Calculated properties

SrAu2Al2 in P4/nmm by r2SCAN (remark: metallic, and in good metals electrons carry most of the heat) → electronic thermal conductivity by Wiedemann Franz at 300 K 30 W/(m K), bulk over shear modulus 2.74, longitudinal sound speed 3.82 km/s, transverse sound speed 1.89 km/s, mean sound speed 2.13 km/s, Debye temperature 229 K, minimum lattice thermal conductivity 0.55 W/(m K)
Hf1 In1 Rh4 Zn2 in P4/mmm by r2SCAN (remark: metallic, and in good metals electrons carry most of the heat) → electronic thermal conductivity by Wiedemann Franz at 300 K 97 W/(m K), bulk over shear modulus 2.36, longitudinal sound speed 5.08 km/s, transverse sound speed 2.64 km/s, mean sound speed 2.96 km/s, Debye temperature 357 K, minimum lattice thermal conductivity 0.95 W/(m K)
Ho2 Ni2 Pb1 in Cmmm by r2SCAN (remark: metallic, and in good metals electrons carry most of the heat) → electronic thermal conductivity by Wiedemann Franz at 300 K 31 W/(m K), bulk over shear modulus 2.79, longitudinal sound speed 3.41 km/s, transverse sound speed 1.68 km/s, mean sound speed 1.89 km/s, Debye temperature 206 K, minimum lattice thermal conductivity 0.51 W/(m K)
In1 Rh3 Sc2 in P-3m1 by r2SCAN (remark: metallic, and in good metals electrons carry most of the heat) → electronic thermal conductivity by Wiedemann Franz at 300 K 42 W/(m K), bulk over shear modulus 2.18, longitudinal sound speed 5.45 km/s, transverse sound speed 2.91 km/s, mean sound speed 3.25 km/s, Debye temperature 380 K, minimum lattice thermal conductivity 0.97 W/(m K)
Sc5RuAl4 in P4/mmm by r2SCAN (remark: metallic, and in good metals electrons carry most of the heat) → electronic thermal conductivity by Wiedemann Franz at 300 K 32 W/(m K), bulk over shear modulus 1.77, longitudinal sound speed 6.47 km/s, transverse sound speed 3.67 km/s, mean sound speed 4.08 km/s, Debye temperature 459 K, minimum lattice thermal conductivity 1.1 W/(m K)
Pd7 Se4 in P21212 by r2SCAN (remark: metallic, and in good metals electrons carry most of the heat) → electronic thermal conductivity by Wiedemann Franz at 300 K 7.9 W/(m K), bulk over shear modulus 4.14, longitudinal sound speed 4.16 km/s, transverse sound speed 1.78 km/s, mean sound speed 2.01 km/s, Debye temperature 230 K, minimum lattice thermal conductivity 0.64 W/(m K)
C2 La3 in P-3m1 by r2SCAN+rVV10 (remark: metallic, and in good metals electrons carry most of the heat) → electronic thermal conductivity by Wiedemann Franz at 300 K (PBEsol) 5.6 W/(m K), bulk over shear modulus 2.56, longitudinal sound speed 3.22 km/s, transverse sound speed 1.63 km/s, mean sound speed 1.83 km/s, Debye temperature 185 K, minimum lattice thermal conductivity 0.42 W/(m K)
IrGe in Pnma, at 300 K by r2SCAN (remark: metallic, and in good metals electrons carry most of the heat; the lattice part leaves out scattering by electrons, so may be too high) → electronic thermal conductivity by Wiedemann Franz at 300 K 21 W/(m K), lattice thermal conductivity 4.2 W/(m K), isotopically pure lattice thermal conductivity 4.3 W/(m K), lattice thermal conductivity in 100 nm grains 2.8 W/(m K), lattice thermal diffusivity 1.7 mm²/s, isochoric heat capacity 2.51 MJ/(m³ K), heat capacity weighted anharmonic linewidth percent of frequency 2.6
Sc1 Y2 Zn3 in P4/mmm by r2SCAN (remark: metallic, and in good metals electrons carry most of the heat) → electronic thermal conductivity by Wiedemann Franz at 300 K 17 W/(m K), bulk over shear modulus 1.73, longitudinal sound speed 4.78 km/s, transverse sound speed 2.73 km/s, mean sound speed 3.03 km/s, Debye temperature 326 K, minimum lattice thermal conductivity 0.74 W/(m K)
Mg4SnSb in P4/mmm by r2SCAN (remark: metallic, and in good metals electrons carry most of the heat) → electronic thermal conductivity by Wiedemann Franz at 300 K (PBEsol) 30 W/(m K), bulk over shear modulus 8.12, longitudinal sound speed 3.67 km/s, transverse sound speed 1.19 km/s, mean sound speed 1.36 km/s, Debye temperature 136 K, minimum lattice thermal conductivity 0.38 W/(m K)
Nb1 W5 in Cmmm by r2SCAN (remark: metallic, and in good metals electrons carry most of the heat) → electronic thermal conductivity by Wiedemann Franz at 300 K 150 W/(m K), bulk over shear modulus 2.12, longitudinal sound speed 5.26 km/s, transverse sound speed 2.83 km/s, mean sound speed 3.16 km/s, Debye temperature 372 K, minimum lattice thermal conductivity 0.95 W/(m K)
Au2 Sb1 Sn1 in P4/mmm by r2SCAN (remark: metallic, and in good metals electrons carry most of the heat) → electronic thermal conductivity by Wiedemann Franz at 300 K 65 W/(m K), bulk over shear modulus 4.53, longitudinal sound speed 3.13 km/s, transverse sound speed 1.29 km/s, mean sound speed 1.46 km/s, Debye temperature 153 K, minimum lattice thermal conductivity 0.39 W/(m K)
Ti2NbB6 in P6/mmm by r2SCAN (remark: metallic, and in good metals electrons carry most of the heat) → electronic thermal conductivity by Wiedemann Franz at 300 K 130 W/(m K), bulk over shear modulus 1.08, longitudinal sound speed 10.7 km/s, transverse sound speed 6.89 km/s, mean sound speed 7.57 km/s, Debye temperature 1093 K, minimum lattice thermal conductivity 3.2 W/(m K)
Sc4 Si1 Te3 in P2/c by r2SCAN (remark: metallic, and in good metals electrons carry most of the heat) → electronic thermal conductivity by Wiedemann Franz at 300 K 21 W/(m K), bulk over shear modulus 1.64, longitudinal sound speed 4.91 km/s, transverse sound speed 2.85 km/s, mean sound speed 3.16 km/s, Debye temperature 324 K, minimum lattice thermal conductivity 0.70 W/(m K)
Cu1 Mg1 Pd1 Y1 in F-43m by r2SCAN (remark: metallic, and in good metals electrons carry most of the heat) → electronic thermal conductivity by Wiedemann Franz at 300 K 31 W/(m K), bulk over shear modulus 4.38, longitudinal sound speed 4.19 km/s, transverse sound speed 1.75 km/s, mean sound speed 1.98 km/s, Debye temperature 222 K, minimum lattice thermal conductivity 0.61 W/(m K)
La1 Ni2 Si1 in R-3m by r2SCAN (remark: metallic, and in good metals electrons carry most of the heat) → electronic thermal conductivity by Wiedemann Franz at 300 K 45 W/(m K), bulk over shear modulus 3.83, longitudinal sound speed 4.64 km/s, transverse sound speed 2.04 km/s, mean sound speed 2.31 km/s, Debye temperature 265 K, minimum lattice thermal conductivity 0.72 W/(m K)
Cu2 In1 Rh1 in P4/mmm by r2SCAN (remark: metallic, and in good metals electrons carry most of the heat) → electronic thermal conductivity by Wiedemann Franz at 300 K 78 W/(m K), bulk over shear modulus 2.35, longitudinal sound speed 4.97 km/s, transverse sound speed 2.59 km/s, mean sound speed 2.90 km/s, Debye temperature 357 K, minimum lattice thermal conductivity 0.96 W/(m K)
Hf1 In2 Pd1 in P4/mmm by r2SCAN (remark: metallic, and in good metals electrons carry most of the heat) → electronic thermal conductivity by Wiedemann Franz at 300 K 56 W/(m K), bulk over shear modulus 2.36, longitudinal sound speed 4.11 km/s, transverse sound speed 2.14 km/s, mean sound speed 2.39 km/s, Debye temperature 265 K, minimum lattice thermal conductivity 0.65 W/(m K)
Zr3As in P42/n by r2SCAN (remark: metallic, and in good metals electrons carry most of the heat) → electronic thermal conductivity by Wiedemann Franz at 300 K (PBEsol) 3.2 W/(m K), bulk over shear modulus 1.97, longitudinal sound speed 5.46 km/s, transverse sound speed 3.00 km/s, mean sound speed 3.35 km/s, Debye temperature 362 K, minimum lattice thermal conductivity 0.84 W/(m K)
Si1 Y1 Zn3 in I4mm by r2SCAN (remark: metallic, and in good metals electrons carry most of the heat) → electronic thermal conductivity by Wiedemann Franz at 300 K 51 W/(m K), bulk over shear modulus 1.43, longitudinal sound speed 5.48 km/s, transverse sound speed 3.30 km/s, mean sound speed 3.65 km/s, Debye temperature 421 K, minimum lattice thermal conductivity 1.0 W/(m K)
ScRhCu2 in P4/mmm by r2SCAN (remark: metallic, and in good metals electrons carry most of the heat) → electronic thermal conductivity by Wiedemann Franz at 300 K 66 W/(m K), bulk over shear modulus 2.37, longitudinal sound speed 5.36 km/s, transverse sound speed 2.78 km/s, mean sound speed 3.12 km/s, Debye temperature 386 K, minimum lattice thermal conductivity 1.0 W/(m K)
SrSi6 in Cmcm by r2SCAN (remark: metallic, and in good metals electrons carry most of the heat) → electronic thermal conductivity by Wiedemann Franz at 300 K 33 W/(m K), bulk over shear modulus 1.47, longitudinal sound speed 7.02 km/s, transverse sound speed 4.19 km/s, mean sound speed 4.64 km/s, Debye temperature 515 K, minimum lattice thermal conductivity 1.2 W/(m K)
tantalum heminitride in P-31m, 300 K by r2SCAN (remark: metallic, and in good metals electrons carry most of the heat; the lattice part leaves out scattering by electrons, so may be too high) → electronic thermal conductivity by Wiedemann Franz at 300 K 25 W/(m K), lattice thermal conductivity 37 W/(m K), isotopically pure lattice thermal conductivity 37 W/(m K), lattice thermal conductivity in 100 nm grains 19 W/(m K), lattice thermal diffusivity 14 mm²/s, isochoric heat capacity 2.55 MJ/(m³ K), heat capacity weighted anharmonic linewidth percent of frequency 0.13; vs measured: Ta2N (hexagonal): thermal conductivity = 10.05 W/(m K)
Bi2 Zn1 Zr6 in P-62m by r2SCAN (remark: metallic, and in good metals electrons carry most of the heat) → electronic thermal conductivity by Wiedemann Franz at 300 K 17 W/(m K), bulk over shear modulus 1.85, longitudinal sound speed 4.71 km/s, transverse sound speed 2.64 km/s, mean sound speed 2.94 km/s, Debye temperature 309 K, minimum lattice thermal conductivity 0.69 W/(m K)